Simulation summary

Crystal & Symmetry & Functional & Result \\
\hline
half-Heusler TiCoSb & F-43m & r2SCAN meta-GGA & temperature coefficient of the valence band edge at 300 K (fixed lattice) 0.17 meV/K; zero-point renormalization of the valence band maximum at fixed lattice parameters 36 meV; electron–phonon renormalisation of the valence band maximum at 300 K with fixed lattice parameters 66 meV \\
fischesserite Ag$_3$AuSe$_2$ & - & r2SCAN meta-GGA & CBM shift per unit temperature at 300 K excluding lattice expansion -0.08 meV/K; conduction band edge shift due to zero-point motion in a fixed cell -12 meV; CBM renormalization at 300 K without thermal expansion -32 meV \\
monoclinic Mg6 S5 Se1 & No. 12 & r2SCAN meta-GGA & CBM shift per unit temperature at 300 K excluding lattice expansion -0.07 meV/K; conduction band edge shift due to zero-point motion in a fixed cell -59 meV; CBM renormalization at 300 K without thermal expansion -66 meV \\
hexagonal ordered W$_{0.5}$Mo$_{0.5}$Se$_2$ & No. 187 & r2SCAN meta-GGA & temperature coefficient of the valence band edge at 300 K (fixed lattice) 0.01 meV/K; zero-point renormalization of the valence band maximum at fixed lattice parameters 4 meV; electron–phonon renormalisation of the valence band maximum at 300 K with fixed lattice parameters 5 meV \\
CdZn3Se4 & Amm2 & r2SCAN meta-GGA & CBM shift per unit temperature at 300 K excluding lattice expansion -0.14 meV/K; conduction band edge shift due to zero-point motion in a fixed cell -23 meV; CBM renormalization at 300 K without thermal expansion -56 meV \\